According to DFT-LDA, Sb$_{2}$AlAs$_{3}$ in No. 119 has a volume of the unit cell (Z = 2) of 328.5 Å³ and a volume per atom of 27.38 Å³.
According to MACE-MPA-0+D3(BJ) (machine-learned potential), Ta$_{3}$YO$_{9}$ in No. 62 has a unit-cell volume (Z = 4) of 611.6 Å³ and a volume per atom of 11.76 Å³.
According to r2SCAN meta-GGA, InAl3GaP3As2 in Cm has a unit cell volume of 446.9 Å³ and a number of atoms in the cell of 20.
At the r²SCAN+rVV10 level, CoHf6N4 in Cmcm shows a unit cell volume of 582.1 Å³, a number of formula units Z of 4 and a volume per atom of 13.23 Å³.
At the r²SCAN+D3(BJ) level, 1T-TaTe2 in P-3m1 shows a volume of the unit cell (Z = 1) of 81.61 Å³.
At the GAM level, SnSr$_{3}$Se in No. 221 shows a unit cell volume (Z = 1) of 207.8 Å³ and a volume per atom of 41.56 Å³.
At the r2SCAN meta-GGA level, Re$_{3}$GeAs$_{6}$ in No. 166 shows a volume of the unit cell (hexagonal axes, Z = 6) of 1009 Å³.
At the SevenNet-0 (machine-learned potential) level, Zr$_{2}$Cr$_{2}$C$_{3}$Si in No. 156 shows a volume of the conventional unit cell of 193.3 Å³, a number of formula units Z of 2 and a volume per atom of 12.08 Å³.
At the r2SCAN meta-GGA level, CuGaSSe in I212121 shows a conventional cell volume (Z = 4) of 322.2 Å³ and a volume per atom of 20.14 Å³.
According to MACE-MPA-0 (machine-learned potential), RuPtAgAl6 in P4mm has a volume of the conventional unit cell (Z = 1) of 162.1 Å³ and a volume per atom of 18.01 Å³.
At the revPBE level, cubic Laves phase Fe$_{2}$Lu shows a volume of the conventional unit cell of 375.1 Å³ and a number of formula units Z of 8.
At the r2SCAN meta-GGA level, wurtz-stannite GaCd$_{2}$AgS$_{4}$ shows a conventional cell volume of 375.2 Å³ and a number of atoms in the cell of 16.
At the r²SCAN+U level, Cu$_{3}$GdBa$_{2}$O$_{6}$ in No. 123 shows a conventional cell volume (Z = 1) of 178.0 Å³.
According to r2SCAN meta-GGA, Y$_{2}$La$_{2}$N$_{3}$F$_{3}$ in No. 6 has a unit cell volume of 161.7 Å³, a number of formula units Z of 1 and a volume per atom of 16.17 Å³.
At the vdW-DF3-opt2 level, A15 Ti3Ir in Pm-3n shows a volume of the unit cell (8 atoms) of 123.1 Å³.
According to r2SCAN meta-GGA, Ni$_{3}$Pt$_{4}$VSi$_{4}$ in No. 6 has a volume of the unit cell (Z = 1) of 156.0 Å³ and a volume per atom of 13.00 Å³.